Computed values

According to r2SCAN+rVV10, monoclinic C24H18Cu2I2N4O3 [No. 5] has an in-plane electron mass of 5.2 m_0, an electron DOS effective mass of 5.8 m_0, an effective density of states in the conduction band at 300 K of 3.5e+20 per cm³, an energy separation to the next conduction band of 0.02 eV, a m_h of 1.5 m_0 and a hole mass m_h along the layers of 1.0 m_0.
At the r2SCAN+rVV10 level, monoclinic PO2 [No. 11] shows an in-plane electron mass of 1.5 m_0, an electron DOS effective mass of 6.7 m_0, an effective density of states in the conduction band at 300 K of 4.4e+20 per cm³, an energy separation to the next conduction band of 0.00 eV, a m_h of 1.2 m_0 and a hole mass m_h along the layers of 1.1 m_0.